When Cu₂HgSnS₄ (space group Pmn2₁) is calculated with DFT (r2SCAN), the 3d-projected local density of states at the Fermi level per eV per copper atom is 0.006, the 5d-projected local density of states at the Fermi level per eV per mercury atom is 0.00, the 5s-projected local density of states at the Fermi level per eV per tin atom is 0.00, the 5p-projected local density of states at the Fermi level per eV per tin atom is 0.00 and the 3p-projected local density of states at the Fermi level per eV per sulfur atom is 0.003.

When PtIn4Ga (space group I41/amd) is calculated with DFT (r2SCAN), the 5d-projected electron count per Pt site in the occupied bands is 9.0, the barycentre of the filled part of the Pt 5d band referenced to the Fermi energy is -3.65 eV, the 5s-projected electron count per In site in the occupied bands is 1.1, the barycentre of the filled part of the In 5s band referenced to the Fermi energy is -5.61 eV, the 5p-projected electron count per In site in the occupied bands is 1.8 and the barycentre of the filled part of the In 5p band referenced to the Fermi energy is -3.76 eV.

We ran HSE06 with spin–orbit coupling on the AlₓGa₁₋ₓSb (x = 0.75)/In₀.₀₆₂₅Ga₀.₉₃₇₅As₀.₃₁₂₅Sb₀.₆₈₇₅ heterojunction, coherently strained to (001)-oriented InAs and found that its conduction band offset (In₀.₀₆₂₅Ga₀.₉₃₇₅As₀.₃₁₂₅Sb₀.₆₈₇₅ relative to Al₀.₇₅Ga₀.₂₅Sb) is -0.721 eV, its valence band offset (Al₀.₇₅Ga₀.₂₅Sb relative to In₀.₀₆₂₅Ga₀.₉₃₇₅As₀.₃₁₂₅Sb₀.₆₈₇₅) is -0.252 eV, its theoretical Eg(Al₀.₇₅Ga₀.₂₅Sb) is 1.313 eV and its theoretical Eg(In₀.₀₆₂₅Ga₀.₉₃₇₅As₀.₃₁₂₅Sb₀.₆₈₇₅) is 0.341 eV.

We ran PET-MAD-S 1.6 (machine-learned potential) on Y₃Sc₂AlN₆ (space group P4/mmm) and found that its average volume per atom is 13 Å³ per atom.